| Crystal | Space group | Case | Functional | Remark | Surface ionization energy [eV] |
|---|---|---|---|---|---|
| (001) ZnBeSi2As4 surface | I-4 | outermost layer a half-occupied layer of As, subsurface ZnSi, from the bulk band edges | r2SCAN | - | 5.46 |
| (0001) trimagnesium dinitride surface | R-3c | outermost layer N, subsurface 3 Mg, from the bulk band edges | r2SCAN | - | 5.37 |
| (010) Ba3Mo2O18P4 surface | P-1 | outermost layer O, subsurface O and Ba2O2, from the bulk band edges | r2SCAN+U | - | 5.46 |
| SrTeO4 | Pbcn | (010) surface | r2SCAN | - | 5.68 |
| half-Heusler TbNiSb | F-43m | (111) surface, ending in Sb over Ni, from the bulk band edges | HSE06 | 4f levels left out | 5.13 |
| (001) HgCdTe2 surface | Pnma | 18.0 Å film | LDA | - | 5.10 |
| (110) Ag2SbBS4 surface | Pmn2_1 | outermost layer Sb, subsurface S, from the bulk band edges | r2SCAN | - | 5.27 |
| (110) Cd4Te3Se surface | P-43m | outermost layer Cd, subsurface 2 Te, from the bulk band edges | HSE06 | - | 5.87 |
| (001) AuLaOSe surface | Cmme | outermost layer a half-occupied layer of Au, subsurface Se, from the bulk band edges | r2SCAN | - | 5.63 |
| Ba3NF3 | P21/m | (10-1) surface, ending in F over F and Ba, from the bulk band edges | HSE06 | - | 3.08 |
| (31-1) Pd2MnZn2O8 surface | C2/m | outermost layer O, subsurface O and PdO, from the bulk band edges | HSE06 | - | 7.72 |
| half-Heusler TiRhSb | F-43m | (110) surface, ending in TiRhSb over TiRhSb, from the bulk band edges | r2SCAN | - | 4.46 |
| (011) potassium orthostannate surface | P-1 | - | r2SCAN | - | 3.54 |
| (11-20) Y6TeO12 surface | R-3 | outermost layer Y, subsurface O, from the bulk band edges | r2SCAN | - | 4.59 |
| (211) Cu2BiO4 surface | I4_1/a | outermost layer O, subsurface BiO, from the bulk band edges | r2SCAN | - | 5.48 |
| (110) InCu2O4 surface | I4_1/a | outermost layer O, subsurface 2 Cu, from the bulk band edges | HSE06 | - | 7.51 |